CaB6O10 (P2_1/c); DFT-r2SCAN (remark: without LO-TO splitting); highest zone-center phonon 1513 cm-1
IrPd3B2 (C2/m); DFT-r2SCAN; electrons per atom (filled shells, Ir 5d) 7.9; band centre from the Fermi level (filled shells, Ir 5d) -3.76 eV; electrons per atom (filled shells, Pd 4d) 9.2; band centre from the Fermi level (filled shells, Pd 4d) -3.31 eV; electrons per atom (filled shells, B 2p) 2.4; band centre from the Fermi level (filled shells, B 2p) -4.91 eV
HfNbSn (I4mm); DFT-r2SCAN; field gradient Vzz (Hf) -7.37 ×10²¹ V/m²; field gradient's asymmetry (Hf) 0.00; quadrupole coupling size (Hf) 600 MHz; highest NQR line (Hf) 129 MHz; field gradient Vzz (Nb) -3.92 ×10²¹ V/m²; field gradient's asymmetry (Nb) 0.00
Rh2CoAl (Fm-3m), (211) face; DFT-r2SCAN; work function 4.56 eV
MgGa2Se4 (P2/m), selenium monovacancy (VSe); the study of a defect in HSE06 (with r2SCAN+rVV10's lattice and size correction); defect's donor level by HSE06, below the conduction-band bottom 1.62 eV; distance of the anion vacancy's deepest level from a band edge, by HSE06 0.53 eV
YBS3 (P2_1/c), p-type transport; HSE06 + spin-orbit coupling; Seebeck coefficient at 300 K (doping 1e+18 per cm³) 607 μV/K; Seebeck coefficient at 300 K (doping 1e+19 per cm³) 409 μV/K; Seebeck coefficient at 300 K (doping 1e+20 per cm³) 216 μV/K; Seebeck coefficient at 300 K (doping 1e+21 per cm³) 71 μV/K
ordered In0.75Ga0.25Te0.25S0.75 (Pm), +0.5% (001) biaxial strain; DFT-r2SCAN; volume 26.4 Å³/atom
Co4RhPd (F-43m); DFT-r2SCAN; site moments (Co) 2.09 μB; site moments (Rh) 0.93 μB; site moments (Pd) 0.30 μB
C6H6CuN5 (Pmmn); r2SCAN+rVV10 (remark: elastically unstable); elastic constant (C11) 32.5 GPa; elastic constant (C12) 6.0 GPa; elastic constant (C13) 7.1 GPa; elastic constant (C22) 19.3 GPa; elastic constant (C23) 14.0 GPa; elastic constant (C33) 21.3 GPa
Sr4V4O11 (Pm); DFT-r2SCAN; depth of absorption at 30.4 nm by TDDFT 16.2 nm; depth of absorption at 58.4 nm by TDDFT 8.5 nm; reflectance at 30.4 nm by TDDFT 1.15 %; reflectance at 58.4 nm by TDDFT 6.6 %
HfMnCuRh (F-43m); PET-OMat-S (machine-learned potential) (remark: without LO-TO splitting); highest zone-center phonon 186 cm-1
ErScS3 (Pnma); DFT-HSE06; electronic permittivity 6.69; refractive index 2.59; birefringence 0.070; reflectance below the gap 0.196; electronic polarisability 16.4 Å³ per formula unit
Mg2C3 (C2/m), uniaxial strain ε = +1.2% along [001]; DFT-r2SCAN; lowest optical phonon at the zone centre (negative if imaginary) 232.2 cm⁻¹
Ba4SrFeOs2O12 (P4), element: Sr; HSE06, harmonic; lowest optical phonon at Γ (negative if imaginary) by HSE06 46 cm⁻¹; highest phonon at Γ without the LO shift by HSE06 851 cm⁻¹; lowest phonon among the waves that double the cell (negative if imaginary) by HSE06 40 cm⁻¹; most imaginary phonon (negative, or 0 if there is none) by HSE06 0 cm⁻¹; top of the phonon spectrum by HSE06 854 cm⁻¹; mean phonon frequency by HSE06 289 cm⁻¹
CaB2S3O13 (P2_1/m); DFT-r2SCAN; gap slope with pressure 106 meV/GPa; computed gap slope with log volume -4.14 eV; computed least direct gap slope with log volume -4.57 eV; hydrostatic bulk modulus 39.1 GPa
Mg4Ir7As6 (Im-3m); PBEsol + spin-orbit coupling; superconducting temperature at other mu star (0.10) 0.30 K; superconducting temperature at other mu star (0.16) 0.00 K
δ-CsPbI3; r2SCAN shifted to the HSE06 gap + spin-orbit coupling; refractive index at 589 nm (along a) 2.43; refractive index at 589 nm (along b) 2.55; refractive index at 589 nm (along c) 2.45 [experiment: CsPbI3 (phase not stated): refractive index 2.46 (at 435 nm)]
YScZn10 (Pmmm); DFT-r2SCAN; interband ε2 (0.5 eV) 31; interband ε2 (0.75 eV) 20; interband ε2 (1 eV) 19; interband ε2 (1.25 eV) 21; interband ε2 (1.5 eV) 24; interband ε2 (2 eV) 21
SmTiO3 (Pnma), absolute temperature 300 K; r2SCAN+U; lattice thermal conductivity 6.2 W/(m K); isotopically pure lattice thermal conductivity 6.3 W/(m K); lattice thermal conductivity in 100 nm grains 4.1 W/(m K); lattice thermal diffusivity 2.3 mm²/s; isochoric heat capacity 2.75 MJ/(m³ K); heat capacity weighted anharmonic linewidth percent of frequency 2.0
BaMgPdGa2 (Imm2); DFT-r2SCAN (remark: metallic, and in good metals electrons carry most of the heat); bulk over shear modulus 2.46; longitudinal sound speed 3.84 km/s; transverse sound speed 1.97 km/s; mean sound speed 2.21 km/s; Debye temperature 231 K; minimum lattice thermal conductivity 0.54 W/(m K)
Ag3Au2Zn (Cmmm); DFT-r2SCAN; states at the Fermi level per eV per atom of its element (Ag 4d) 0.045; states at the Fermi level per eV per atom of its element (Au 5d) 0.067; states at the Fermi level per eV per atom of its element (Zn 3d) 0.005
BaTiTeO6 (P312), absolute temperature 600 K; DFT-r2SCAN; median free path (heat carriers) 10 nm; median speed (heat carriers) 2.8 km/s; median lifetime (heat carriers) 4.2 ps
CrC3N3H6S6 (R-3); DFT-HSE06; computed least direct gap 3.54 eV
ScZnIn (P6_3mc); DFT-r2SCAN; mean Bader charge (Sc) 1.47 e; mean Bader charge (Zn) -0.64 e; mean Bader charge (In) -0.83 e